Crystal  Space group  Functional  Result
TiSbSe2Te2  Pm  MACE-MPA-0 (machine-learned potential)  volume of the unit cell 184.7 Å³; number of atoms in the cell 6
Zr2GaBi  Amm2  LDA  unit cell volume 167.9 Å³; number of atoms in the cell 8; volume per atom 20.99 Å³
In2CF2  P-3m1  rVV10  cell volume 69.23 Å³; number of atoms in the cell 5; volume per atom 13.85 Å³
RbTl2BS3  P21/m  r2SCAN+rVV10  unit cell volume 360.6 Å³; number of formula units Z 2; volume per atom 25.76 Å³
YPdAu4  F-43m  HSE  conventional cell volume 459.5 Å³; number of atoms in the cell 24
TlNpBr5  C2/c  r2SCAN+U  unit cell volume 1104 Å³; number of atoms in the cell 28; volume per atom 39.43 Å³
K2BaBr6  P-1  r2SCAN+rVV10  cell volume (Z = 1) 304.0 Å³
Na3Cr3VO8  C2  r2SCAN+U  cell volume (30 atoms) 324.9 Å³